Calculated properties

crystal, space group, system, method, remark, mean electron mass [m_e]
C4H10Se, "P1, #1", (010) in-plane biaxial strain of +1%, HSE06+D3, -, 1.04
KSrNbSe4 (potassium strontium niobium selenide), "P2_1/m, #11", -, r2SCAN+rVV10, -, 1.20
NiSeO2, C2, -, r2SCAN+U+rVV10, -, 1.70
K3Pm2TbS6 (potassium promethium terbium sulfide), "C2/m, #12", -, r2SCAN+rVV10, -, 0.56
Sr4FeRuO8 (strontium iron ruthenium oxide), "Cmmm, #65", -, r2SCAN+U, -, 2.40
C4H5N5O2, "P2_1/c, #14", -, r2SCAN+rVV10, -, 7.40
Rb3Sc3PaS8 (rubidium scandium protactinium sulfide), "R-3m, #166", -, r2SCAN+rVV10, -, 0.89
ordered Al0.6Ga0.4As, "R3m, #160", -, r2SCAN, -, 0.10
PbIn2CrF8 (lead indium chromium fluoride), "P-1, #2", -, r2SCAN+U, -, 0.77
CaPdO3 (calcium palladium oxide), "Imma, #74", -, r2SCAN, -, 1.40
PoSbBr, "P3m1, #156", -, TASK, -, 0.15
SrB2S4, "R-3, #148", -, r2SCAN, -, 1.70
Sc2OBr2, C2/m, -, r2SCAN+rVV10, -, 2.80
Y2Ti2O7 (yttrium titanium oxide), "Cmc2_1, #36", -, r2SCAN, -, 3.10
ScSeCl, F-43m, -, vdW-DF-C09, doubtful, 0.77
Ba3Se4I2, C2/c, -, r2SCAN+rVV10, -, 0.94
KHSe, "R3m, #160", -, PBEsol, -, 0.31
Zn3Al2S5Se, R3, -, LDA, -, 0.20
Mg3MnBr8 (magnesium manganese bromide), "R-3m, #166", -, r2SCAN+U+rVV10, -, 4.50
Ge2ZnO3, "P2_1/m, #11", -, LAK, doubtful, 1.73
PaHTeS, "R3m, #160", -, r2SCAN+rVV10, -, 11.00
LiMnAs2O7, P1, -, r2SCAN+U, -, 1.40
LiAg3F4, Pmn21, -, r2SCAN, -, 0.68
C16H17ClO4, "P-1, #2", -, r2SCAN+rVV10, -, 5.70
BeCdSi2P4, "I-4, #82", -, r2SCAN+D3(BJ), -, 0.34
CsBa2Cr2F11, I4/mmm, -, r2SCAN+U, -, 5.40
BiNbO4 (bismuth niobium oxide), "C2/c, #15", -, r2SCAN, -, 1.40
SrLa2Se4 (strontium lanthanum selenide), "Cmcm, #63", -, r2SCAN+rVV10, -, 0.70
RbRa2IO6, "R-3, #148", -, r2SCAN, -, 0.47
hexagonal SrNiO3, P63/mmc, -, r2SCAN+rVV10, -, 1.33
SnH4 (tin hydride), "C2/c, #15", -, r2SCAN+rVV10, -, 0.54
AuRhSe2 (gold rhodium selenide), "R-3m, #166", -, MGGAC, -, 0.33